Simulation summary

- MgB4 (magnesium tetraboride) in Pnma: DFT-LDA theoretical direct band gap 0.74 eV
- Ba2YInTe5 in Cmc21: r2SCAN+rVV10 energy above the convex hull 0.0 meV/atom, energy of cohesion 4.23 eV per atom, ρ 5.68 g cm⁻³, formation energy E_f calculated with spin–orbit coupling (SOC) -1.565 eV per atom